Q: What does r2SCAN+rVV10 give for TmWO$_3$(PO$_4$) in P2$_1$/c, no. 14?
A: The conventional cell volume is 1006 Å³ and the number of atoms in the cell is 80.

Q: What does DFT (r2SCAN) give for HfTiGaC in P$\bar{3}$m1, no. 164?
A: The cell volume V (8 atoms) is 119.7 Å³ and the volume per atom is 14.96 Å³.

Task: estimate the DFT (LDA) result for As in Im-3m.
Answer: volume of the conventional unit cell (2 atoms) 35.70 Å³

Q: What does GFN1-xTB (tight binding) give for In2GaAlP4 in R3m?
A: The unit-cell volume (hexagonal axes) is 575.6 Å³ and the number of atoms in the cell is 24.

Q: What does PET-OMat-S+D3(BJ) (machine-learned potential) give for In2Ga2TeSeS2 in Cm, monoclinic?
A: The volume of the unit cell is 433.1 Å³ and the number of formula units Z is 2.

Task: estimate the rVV10 result for CH4N2O in P21212 (remark: doubtful).
Answer: unit cell volume 129.4 Å³ and number of formula units Z 2

Q: What does r2SCAN+D3(BJ) give for 1T-titanium ditelluride?
A: The unit-cell volume (3 atoms) is 81.05 Å³.

Task: estimate the r2SCAN+D3(BJ) result for tin diselenide in Pa$\bar{3}$, no. 205.
Answer: unit cell volume (Z = 4) 296.0 Å³

Task: estimate the DFT (r2SCAN) result for SrGd$_7$Sc$_8$HO$_{15}$ in Cm, no. 8.
Answer: volume of the unit cell (Z = 2) 1126 Å³

Q: What does DFT (LDA) give for Sr$_2$SO in P4/mmm, no. 123?
A: The unit cell volume is 87.00 Å³ and the number of formula units Z is 1.

Task: estimate the DFT-PBE result for Cu$_2$MgHfO$_4$ in P$\bar{3}$m1, no. 164.
Answer: volume of the unit cell (8 atoms) 106.4 Å³ and volume per atom 13.29 Å³

Task: estimate the DFT-PBEsol result for MoNi$_4$ in I4/m, no. 87.
Answer: unit cell volume 112.2 Å³, number of atoms in the cell 10 and volume per atom 11.22 Å³

Q: What does DFT (LDA) give for BaPbHf$_2$O$_6$ in Cm, no. 8?
A: The cell volume (20 atoms) is 303.2 Å³ and the volume per atom is 15.16 Å³.

Q: What does SevenNet-0 (machine-learned potential) give for CaAgAsS$_4$ in I$\bar{4}$, no. 82?
A: The volume of the unit cell is 394.2 Å³, the number of atoms in the cell is 14 and the volume per atom is 28.16 Å³.

Task: estimate the r2SCAN+rVV10 result for Ga$_4$GeSb$_2$Se in I$\bar{4}$2m, no. 121.
Answer: unit cell volume 415.7 Å³ and number of atoms in the cell 16

Q: What does DFT-PBE give for tungsten mononitride in P6$_3$mc, no. 186?
A: The cell volume (Z = 8) is 162.2 Å³ and the volume per atom is 10.14 Å³.

Task: estimate the DFT-PBE result for ZrHf3O8 in Cmmm.
Answer: unit cell volume 307.7 Å³ and number of formula units Z 2

Q: What does DFT (r2SCAN) give for TaIrAl in I4mm, no. 107?
A: The conventional cell volume (6 atoms) is 91.20 Å³.

Q: What does r2SCAN+rVV10 give for TlSbSe$_2$ in P6$_3$mc, no. 186?
A: The cell volume V (8 atoms) is 227.4 Å³ and the volume per atom is 28.42 Å³.

Task: estimate the PET-OMat-S (machine-learned potential) result for TiV$_3$O$_8$ in Imm2, no. 44.
Answer: conventional cell volume (Z = 4) 499.2 Å³

Q: What does r2SCAN+D3(BJ) give for GaSe2 in P-1?
A: The unit cell volume (6 atoms) is 154.2 Å³.

Q: What does PBEsol, at 300 K with vibrations, on the crystal relaxed again in that give for helvite (Be$_3$Mn$_4$Si$_3$O$_{12}$S)?
A: The volume of the conventional unit cell (Z = 2) is 559.8 Å³.

Q: What does PET-MAD-S 1.6 (machine-learned potential) give for InAlAsBi in Pmm2, no. 25?
A: The unit cell volume is 120.1 Å³ and the number of atoms in the cell is 4.

Q: What does SevenNet-l3i5 (machine-learned potential) give for YPd$_2$Cu in Fmmm, no. 69?
A: The volume of the conventional unit cell is 280.9 Å³ and the number of formula units Z is 4.